First-principles data

| crystal | space group | theory | result |
|---|---|---|---|
| orthorhombic MnPd5Zn6 | Immm | r2SCAN meta-GGA | Mn 3d contribution to N(E_F) in states per eV per Mn atom 0.44; Pd 4d contribution to N(E_F) in states per eV per Pd atom 0.12; Zn 3d contribution to N(E_F) in states per eV per Zn atom 0.007 |
| BaTbAgTe3 | Cmcm | r2SCAN+rVV10 | highest phonon frequency ω_max 157 cm⁻¹; highest long-wavelength LO phonon frequency ω_LO 157 cm⁻¹; phonon band center 92 cm⁻¹; Debye temperature from the mean lattice vibrational frequency 176 K; largest phonon band gap 0 cm⁻¹; ZPE 17.0 meV atom⁻¹ |